First-principles data

SevenNet-0 (machine-learned potential) gives silver arsenate (space group C2/c) a lowest optical phonon frequency at Γ (imaginary shown as negative) of 19.32 1/cm.
r²SCAN gives Y4AlSi4 (space group C2/m) an elastic constant C11 of 194 GPa, an elastic constant C12 of 52.1 GPa, an elastic constant C13 of 32.6 GPa, an elastic constant C22 of 160 GPa, an elastic constant C23 of 60.7 GPa and an elastic constant C33 of 185 GPa.
r²SCAN+rVV10 predicts that a self-trapped electron in AgCdInS3 (space group Cm) (remark: no self-trapped carrier was found) has a self-trapping energy of 0.00 eV.
r²SCAN gives RhSnRuO6 (space group P42nm) an electronic density of states N(EF) with SO coupling of 0.25 per eV per atom.